DFT results

V2MoO8 (space group C2/m, No. 12) | r2SCAN meta-GGA (remark: In frozen waves, with the same functional and other k-points, the mode nearest to the one at 323i cm⁻¹ lies at 301i, so that frequency is doubtful) | percent expansion of the a axis for 1% volume expansion 0.29 | percent change in lattice parameter b per 1% change in volume 0.25 | linear strain along c (%) per 1% increase in volume 0.46
La3BiO3 (space group C2/m, No. 12) | r2SCAN meta-GGA | percent expansion of the a axis for 1% volume expansion 0.40 | percent change in lattice parameter b per 1% change in volume 0.15 | linear strain along c (%) per 1% increase in volume 0.41
1T-platinum(IV) selenide | r2SCAN+rVV10 | percent expansion of the a axis for 1% volume expansion -0.06 | linear strain along c (%) per 1% increase in volume 1.12
Na6CoS4 (space group P63mc) | r2SCAN meta-GGA | percent expansion of the a axis for 1% volume expansion 0.30 | linear strain along c (%) per 1% increase in volume 0.41
alpha-MoO3 (space group Pnma) | r2SCAN+rVV10 | percent expansion of the a axis for 1% volume expansion 0.89 | percent change in lattice parameter b per 1% change in volume 0.00 | linear strain along c (%) per 1% increase in volume 0.12
Sr2GeO4 (space group Fddd) | r2SCAN meta-GGA | percent expansion of the a axis for 1% volume expansion 0.32 | percent change in lattice parameter b per 1% change in volume 0.44 | linear strain along c (%) per 1% increase in volume 0.23
rhombohedral lanthanum iron oxide | r2SCAN+U | percent expansion of the a axis for 1% volume expansion 0.31 | linear strain along c (%) per 1% increase in volume 0.39
CaRh2Ge2 (space group I4/mmm) | r2SCAN meta-GGA | percent expansion of the a axis for 1% volume expansion 0.28 | linear strain along c (%) per 1% increase in volume 0.44
cesium hexafluoroaurate(V) (space group R-3, No. 148) | r2SCAN meta-GGA | percent expansion of the a axis for 1% volume expansion 0.34 | linear strain along c (%) per 1% increase in volume 0.33
Mg2NiO4 (space group Imma, No. 74) | r2SCAN+U | percent expansion of the a axis for 1% volume expansion 0.31 | percent change in lattice parameter b per 1% change in volume 0.39 | linear strain along c (%) per 1% increase in volume 0.30
Li3CeSb2 (space group P-3m1, No. 164) | r2SCAN meta-GGA | percent expansion of the a axis for 1% volume expansion 0.33 | linear strain along c (%) per 1% increase in volume 0.34
GdTiGe (space group I4/mmm, No. 139) | r2SCAN meta-GGA | percent expansion of the a axis for 1% volume expansion 0.35 | linear strain along c (%) per 1% increase in volume 0.30
HfSnO4 (space group Cmmm, No. 65) | r2SCAN meta-GGA | percent expansion of the a axis for 1% volume expansion 0.40 | percent change in lattice parameter b per 1% change in volume 0.39 | linear strain along c (%) per 1% increase in volume 0.21
yttrium monoaluminate (space group Pnma, No. 62) | r2SCAN meta-GGA | percent expansion of the a axis for 1% volume expansion 0.41 | percent change in lattice parameter b per 1% change in volume 0.32 | linear strain along c (%) per 1% increase in volume 0.28
Cd4TeS3 (space group R3m) | r2SCAN+rVV10 | percent expansion of the a axis for 1% volume expansion 0.34 | linear strain along c (%) per 1% increase in volume 0.32
LiSiON (space group Pca21, No. 29) | r2SCAN meta-GGA | percent expansion of the a axis for 1% volume expansion 0.28 | percent change in lattice parameter b per 1% change in volume 0.47 | linear strain along c (%) per 1% increase in volume 0.25
Ga2Se5 (space group C2/m) | r2SCAN+rVV10 | percent expansion of the a axis for 1% volume expansion 0.55 | percent change in lattice parameter b per 1% change in volume 0.09 | linear strain along c (%) per 1% increase in volume 0.52
GaAl7N8 (space group Cm, No. 8) | r2SCAN meta-GGA | percent expansion of the a axis for 1% volume expansion 0.36 | percent change in lattice parameter b per 1% change in volume 0.33 | linear strain along c (%) per 1% increase in volume 0.33
Ba4Ir3O10 (space group P21/c, No. 14) | r2SCAN meta-GGA | percent expansion of the a axis for 1% volume expansion 0.29 | percent change in lattice parameter b per 1% change in volume 0.33 | linear strain along c (%) per 1% increase in volume 0.37
Er3Ag3Ga8 (space group Immm, No. 71) | r2SCAN meta-GGA | percent expansion of the a axis for 1% volume expansion 0.28 | percent change in lattice parameter b per 1% change in volume 0.33 | linear strain along c (%) per 1% increase in volume 0.39
Sr2RhO4 (space group I4/mmm) | r2SCAN meta-GGA | percent expansion of the a axis for 1% volume expansion 0.31 | linear strain along c (%) per 1% increase in volume 0.38
Ni6Si2B (space group P-62m, No. 189) | r2SCAN meta-GGA | percent expansion of the a axis for 1% volume expansion 0.20 | linear strain along c (%) per 1% increase in volume 0.59
ScInTe3 (space group Cmc21, No. 36) | r2SCAN+rVV10 | percent expansion of the a axis for 1% volume expansion 0.20 | percent change in lattice parameter b per 1% change in volume 0.59 | linear strain along c (%) per 1% increase in volume 0.21
BaCu3O4 (space group Cmmm, No. 65) | r2SCAN meta-GGA | percent expansion of the a axis for 1% volume expansion 0.09 | percent change in lattice parameter b per 1% change in volume 0.09 | linear strain along c (%) per 1% increase in volume 0.82